Computed values

orthorhombic Tl₂Cu₂SnS₄ (#72) by LDA -> unit cell volume 756.0 Å³, number of atoms in the cell 36, volume per atom 21.00 Å³
monoclinic Y₄Co₄Ga (#12) by r2SCAN -> volume of the unit cell (18 atoms) 340.8 Å³
orthorhombic ordered Mg₀.₂Zn₀.₈Se (#31) by r2SCAN -> volume of the unit cell (40 atoms) 898.0 Å³
monoclinic FeCo₂InGa₃ (#12) by HISS (remark: doubtful) -> unit-cell volume (Z = 2) 221.6 Å³
tetragonal MgB₂C₂ (#140) by r2SCAN -> unit cell volume 182.2 Å³, number of atoms in the cell 20
monoclinic RbKPdBrCl₃ (#6) by HSE06 -> cell volume V 232.9 Å³, number of formula units Z 1, volume per atom 33.27 Å³
orthorhombic Si₂GeO₆ (#21) by PBE+U -> unit cell volume 270.5 Å³, number of formula units Z 2, volume per atom 15.03 Å³
tetragonal Ti₄Pt₅Pd (#123) by PET-MAD-S 1.6 (machine-learned potential) -> unit cell volume 153.5 Å³, number of atoms in the cell 10
trigonal TaNb₂S₃Se₃ (#156) by rev-vdW-DF2 -> conventional cell volume (9 atoms) 183.0 Å³, volume per atom 20.33 Å³
monoclinic Ca₂Rh₂Ge (#15) by r2SCAN -> unit cell volume (Z = 4) 410.2 Å³
monoclinic GaAl₄P₅ (#8) by GFN1-xTB (tight binding) -> volume of the conventional unit cell 432.5 Å³, number of formula units Z 2, volume per atom 21.63 Å³
cubic MgErIr₄ (#216) by HSE06 -> cell volume V 404.9 Å³, number of atoms in the cell 24
trigonal Pd₂In₃ (#164) by HSEsol -> volume of the conventional unit cell (Z = 1) 96.90 Å³
monoclinic Li₂CdGeSe₂Te₂ (#5) by TPSS -> unit cell volume 450.5 Å³, number of atoms in the cell 16
cubic Au (#213) by r2SCAN -> unit cell volume 362.0 Å³, number of atoms in the cell 20
zinc-blende BeO by PBEsol -> conventional cell volume 55.02 Å³, number of formula units Z 4